DFT results

Q: What does r2SCAN give for ScZr2TiCo2 [Ibam]?
A: The unit cell volume (Z = 4) is 424.8 Å³.

Task: estimate the PBEsol result for ScHfNi4Al2 [P-6m2].
Answer: volume of the conventional unit cell (8 atoms) 112.8 Å³ and volume per atom 14.09 Å³

Task: estimate the PBEsol result for RuPdNi2Ge4 [Pm].
Answer: volume of the unit cell 113.6 Å³ and number of formula units Z 1

Q: What does PBE give for ordered W0.5Mo0.5O3 [P4/mmm]?
A: The unit-cell volume (8 atoms) is 111.6 Å³.

Q: What does HSE06 give for Mg2Nb2O7 [C2/c]?
A: The unit cell volume is 475.2 Å³ and the number of atoms in the cell is 44.

Task: estimate the r2SCAN+D3(BJ) result for MoPt3Se6Te2 [Pmm2].
Answer: volume of the conventional unit cell (Z = 1) 263.6 Å³ and volume per atom 21.97 Å³

Task: estimate the LDA result for ordered GeS0.4Te0.6 [Cm].
Answer: cell volume V (20 atoms) 463.7 Å³

Task: estimate the CHGNet 0.3.0 (machine-learned potential) result for Gd2Mn2O7 [C2/m] (remark: doubtful: it relaxed to a cell whose proportions differ from the given one's by over 8%).
Answer: unit-cell volume 336.5 Å³ and number of formula units Z 2

Task: estimate the r2SCAN result for FeThSi3 [I4mm].
Answer: unit cell volume 165.2 Å³ and number of atoms in the cell 10

Q: What does r2SCAN give for Lu9Na5K4O18 [C2/m]?
A: The unit-cell volume (Z = 2) is 1020 Å³.

Q: What does PBEsol give for Ir3Hf2Y2 [R-3m]?
A: The conventional cell volume (hexagonal axes, 21 atoms) is 429.0 Å³ and the volume per atom is 20.43 Å³.

Task: estimate the r2SCAN result for Al4Co2Fe [I4/mmm].
Answer: volume of the unit cell (14 atoms) 182.7 Å³

Task: estimate the rev-vdW-DF2 result for PtTi3S8 [P-3m1].
Answer: unit cell volume (Z = 1) 226.3 Å³ and volume per atom 18.86 Å³

Q: What does r2SCAN+U give for TiMg30CuO32 [P4/mmm]?
A: The unit cell volume (64 atoms) is 600.3 Å³.

Task: estimate the r2SCAN+rVV10 result for AlYSr4O6Cl2 [Pmma].
Answer: unit cell volume (Z = 2) 459.8 Å³ and volume per atom 16.42 Å³

Q: What does r2SCANh give for Mn3ClF5 [Cm]?
A: The cell volume V (18 atoms) is 258.1 Å³.